First-principles data

r²SCANh predicts that BeHf$_4$Zr$_2$Cl$_{12}$ (space group P$\bar{1}$) has a volume of the conventional unit cell (Z = 1) of 445.4 Å³.